Computed values

With r2SCAN meta-GGA, we obtain for ScMnRu2C (P4/mmm) a net moment of 0.00 μB/formula unit. With r2SCAN meta-GGA, we obtain for Zr2NbC3 (Immm) a net moment of 0.00 μB/formula unit. Calculations on Rh2CoSn (I4/mmm) with N12 yield a net moment of 1.96 μB/formula unit. Calculations on Ce2HfVN5 (Cmc21) with r2SCAN meta-GGA yield a net moment of 1.77 μB/formula unit. With r2SCAN meta-GGA, we obtain for Ru7IrO16 (Immm) a net moment of 0.63 μB/formula unit. With DFT (PBEsol), we obtain for Sc3SiN2 (P63/mmc) a net moment of 0.00 μB/formula unit. With r2SCAN meta-GGA, we obtain for RbBe2F5 (R3) a net moment of 0.00 μB/formula unit. With r2SCAN meta-GGA, we obtain for CrRhNi6 (Fmmm) (remark: another spin order may be lower) a net moment of 6.48 μB/formula unit. With r2SCAN meta-GGA, we obtain for MgFe7V4O16 (P2/m) a net moment of 5.90 μB/formula unit. With WC, we obtain for RuNi2Al (Fm-3m) (remark: another spin order may be lower) a net moment of 0.91 μB/formula unit. With r2SCAN meta-GGA, we obtain for Ba2Sr3O(O2)4 (C2/m) a net moment of 0.00 μB/formula unit. With DFT (PBE), we obtain for Y4NiGa12 (Im-3m) a net moment of 0.00 μB/formula unit.